fluorite-type Cl2Sr (space group Fm-3m), (111) in-plane biaxial strain of +2.4% by G0W0+BSE (remark: doubtful: the reference from which the result counts may be unsound) => binding energy Eb of the lowest-energy direct exciton 0.754 eV
interface between Os and amorphous HfSiO4 by r²SCAN (remark: a learned potential made the glass; this method failed a lab check: effective work function on HfO₂) => EWF 4.66 eV
CsIMoO6 (space group Pna2_1) by r²SCAN => principal component of the electric field gradient at the cesium site 4.73 ×10²¹ V/m², asymmetry parameter of the electric field gradient at Cs 0.85, magnitude of CQ(Cs) 0.393 MHz, highest NQR transition frequency for Cs 0.078 MHz, principal component of the electric field gradient at the molybdenum site 9.48 ×10²¹ V/m², asymmetry parameter of the electric field gradient at Mo 0.34
Al5InN6 (space group P31m) by GGA-PBEsol => wavenumber of the lowest-lying optical phonon at the Brillouin zone centre (negative if imaginary) 168.2 cm^-1, directionally averaged lattice thermal conductivity κL at room temperature 76.96 W/(m K), lattice thermal conductivity parallel to c (300 K) 81.94 W/(m K), direction-averaged lattice contribution to the thermal conductivity at room temperature with every element isotopically pure 77.18 W/(m K)
CuHf2Si2 (space group C2/m) by r²SCAN => absorptive part of the interband relative permittivity at 3 eV 15, absorptive part of the interband relative permittivity at 5 eV 11
B2CoNb2 (space group P4/mbm) by r²SCAN => shear modulus 174 GPa, Young's modulus 425 GPa, Poisson's ratio (μ) 0.22, crystallographic density Dx 7.81 g/cm^3, bulk modulus (K) 255 GPa, universal anisotropy factor AU 0.50
Ga2Al2N3P (space group P3m1) by LDA => density of states N(E) averaged over approximately EF ± 0.2 eV 0.060 states/eV per atom
CdNpO6Sr2 (space group P2_1/c) by r2SCAN+U => volume 14.8 Å^3/atom